Simulation summary

tetragonal AlCuMn (space group P4/nmm, tetragonal) was studied in DFT-r2SCAN, where its ħω_p equals 4.41 eV, its square root of the mean-square Fermi velocity equals 5.20 ×10⁵ m/s, its ρλ equals 13.9 ×10⁻¹⁶ Ω m², its min. plasma freq. equals 3.47 eV, its maximum plasma frequency equals 4.82 eV and its ρ × λ (best axis) equals 12.0 ×10⁻¹⁶ Ω m².
Within DFT-r2SCAN, BaSrIn6 (space group Pmm2) is found to have a ħω_p of 4.42 eV, a square root of the mean-square Fermi velocity of 7.97 ×10⁵ m/s, a ρλ of 21.8 ×10⁻¹⁶ Ω m², a min. plasma freq. of 1.59 eV, a maximum plasma frequency of 5.83 eV and a ρ × λ (best axis) of 14.4 ×10⁻¹⁶ Ω m².